Computed values

Calculations on UPtCsO₆ in #74 with HSE06 hybrid DFT yield a calculated band gap Eg of 0.00 eV.
With r2SCAN meta-GGA, we obtain for Sn₃AlAg₁₂ in #123 a Sn 5p orbital occupancy per atom of 3.2 and a centre of gravity of the occupied Sn 5p states with respect to the Fermi energy of -3.34 eV.
With r2SCAN meta-GGA, we obtain for low-temperature tetragonal (LTT) NiNd₂O₄ an AFM transition temperature TN with 4f local moments omitted of 241 K, a mean-field transition temperature TMF without 4f moments of 532 K, a Weiss constant θ without 4f-electron moments of -489 K, a magnon bandwidth W of 156 meV and a max. magnon speed of 64 km s⁻¹.
Calculations on V₂SrO₅ in #59 with r2SCAN+U yield an E_form of -2.81 eV atom⁻¹.
With r2SCAN meta-GGA, we obtain for SnZn₂SiP₄ in #82 a centre wavenumber of the strongest Raman band of 320 1/cm, an area % of the strongest Raman peak of 43, a Raman efficiency of the strongest peak of 3300 ×10⁻⁹ per cm per sr, a Raman scattering efficiency integrated over the whole spectrum of 7700 ×10⁻⁹ per cm per sr and an average electronic contribution to the dielectric constant of 9.99.
Calculations on BaInAlSi in Amm2 with r2SCAN meta-GGA yield a ρ of 4.80 g/cm^3, an energy relative to competing phases of 104 meV atom⁻¹, an energy of cohesion of 3.55 eV atom⁻¹ and a total density of states (TDOS) at EF of 0.29 per eV per atom.
With r2SCAN+rVV10, we obtain for OsICl₆ in #12 a Curie–Weiss temperature of -59 K.
Calculations on EuYbI4 in P2/m with r2SCAN+rVV10 yield a minimum Yb–I interatomic distance of 3.12 Å and a minimum Eu–I interatomic distance of 3.22 Å.
With r2SCAN+rVV10, we obtain for UGaI₆ in #12 a magnitude of ms(U) with SOC of 1.64 Bohr magnetons.
Calculations on Cs4Au2O in C2/m with r2SCAN meta-GGA yield an energy above the convex hull of 38 meV atom⁻¹, an energy of cohesion of 2.45 eV atom⁻¹, a ρ of 5.85 g/cm^3 and a formation energy with SOC of -0.643 eV atom⁻¹.
With r2SCAN+U, we obtain for FeOF in Pmn21 (at 300 K) a lattice thermal conductivity along the a axis within a single 100 nm grain of 7.9 W/mK, a b-axis lattice thermal conductivity of a single 100 nm grain of 4.5 W/mK and a lattice thermal conductivity κL of an individual 100 nm crystallite along the c axis of 5.5 W/mK.
Calculations on ZnHg₂PbS₄ in #160 with PBEsol+D3(BJ) yield an average volume per atom of 25.2 Å3/atom.
Calculations on holes in the valence band of barium hydride iodide in #129 with HSE06 + SOC yield a peak thermoelectric power factor per relaxation time at 300 K for a thermopower magnitude of 100 μV/K or more of 3.3 ×10¹⁰ W/(m K² s) and a peak thermoelectric power factor per relaxation time at 600 K for a thermopower magnitude of 100 μV/K or more of 13 ×10¹⁰ W/(m K² s).
Calculations on InRu₃Sc₂ in #65 with WC yield a D(E) averaged from about 0.2 eV below to about 0.2 eV above EF of 1.010 states/eV per atom.
Calculations on Ti2MnSe4S2 in C2/m with r2SCAN+rVV10 yield a ρ of 4.663 g/cm^3, a mean nearest-neighbour distance of 2.432 Å, a unit-cell edge length a of 13.18 Å, a unit-cell edge length b of 3.495 Å, a cell parameter along the c axis of 8.693 Å and a β angle of the conventional unit cell of 109.3 °.
With HSE12s, we obtain for ZrV2N in P4/nmm (remark: without LO-TO splitting) a highest phonon wavenumber at q = 0 (without LO–TO splitting) of 533 1/cm.